First-principles data

- rhombohedral Ti6Al2Sn2N3 (R-3m): r2SCAN net magnetic moment 0.00 μB/formula unit